DFT results

Task: estimate the DFT-PBEsol result for CuFeS2 (copper iron sulfide) (space group P-4m2) (remark: doubtful).
Answer: volume of the unit cell 64.05 Å³ and number of atoms in the cell 4

Task: estimate the DFT-PBE result for LaCoC (space group P42/mmc).
Answer: cell volume 104.2 Å³, number of formula units Z 2 and volume per atom 17.37 Å³

Q: What does PET-OMAD-S (machine-learned potential) give for Be3ZnSeTe3 (space group Pm)?
A: The volume of the unit cell (8 atoms) is 177.6 Å³.

Q: What does PET-OMat-S (machine-learned potential) give for RbCuS (space group P63/mmc)?
A: The unit cell volume (Z = 2) is 142.7 Å³.

Q: What does DFT-PBEsol give for cubic Laves phase Au2Pb?
A: The unit cell volume is 501.9 Å³, the number of atoms in the cell is 24 and the volume per atom is 20.91 Å³.

Q: What does DFT-PBE give for KLa3Sb2 (space group P4/nmm)?
A: The unit-cell volume is 434.0 Å³, the number of formula units Z is 2 and the volume per atom is 36.17 Å³.

Q: What does r2SCAN-L give for Cs2NaTa3O9 (space group P-3m1)?
A: The unit cell volume is 201.9 Å³ and the number of formula units Z is 1.

Task: estimate the PET-OMat-S (machine-learned potential) result for TaIr (space group Pm-3m).
Answer: conventional cell volume (2 atoms) 33.20 Å³

Q: What does TM give for TiRu2P2 (space group I4/mmm)?
A: The unit cell volume (Z = 2) is 139.7 Å³.

Task: estimate the DFT-PBEsol result for Mg2PbS3 (space group P-3m1).
Answer: volume of the conventional unit cell 120.3 Å³ and number of formula units Z 1

Task: estimate the DFT-r2SCAN result for YCuGa (space group P-6m2).
Answer: unit cell volume 57.48 Å³ and number of atoms in the cell 3

Task: estimate the SOGGA result for TiCoCuAl (space group Pmm2).
Answer: conventional cell volume (Z = 1) 50.84 Å³ and volume per atom 12.71 Å³

Task: estimate the DFT-r2SCAN result for Hf5BN4 (space group I4/m).
Answer: unit cell volume 240.8 Å³ and number of atoms in the cell 20

Task: estimate the PET-MAD-S 1.6+D3(BJ) (machine-learned potential) result for C14H24Ge2 (space group C2/m).
Answer: cell volume (Z = 2) 784.0 Å³ and volume per atom 9.799 Å³

Task: estimate the DFT-r2SCAN result for Ba2LaTaO6 (space group Fm-3m).
Answer: unit-cell volume (Z = 4) 657.7 Å³ and volume per atom 16.44 Å³

Q: What does DFT-r2SCAN give for BaWO3 (space group Pm-3m)?
A: The volume of the conventional unit cell is 66.03 Å³ and the number of atoms in the cell is 5.